α-MnSO4, start: r²SCAN / DFT (r²SCAN) / Eg (r2SCAN starting point of G0W0): 3.75 eV
orthorhombic NiRh2O4 (Imma), start: r²SCAN / DFT (r²SCAN) / Eg (r2SCAN starting point of G0W0): 0.75 eV
rhombohedral Mn2CrSbO6 (R3), start: r²SCAN / DFT (r²SCAN) / Eg (r2SCAN starting point of G0W0): 1.69 eV
spinel MnCr2O4 / DFT (r²SCAN) / Eg (r2SCAN starting point of G0W0): 2.17 eV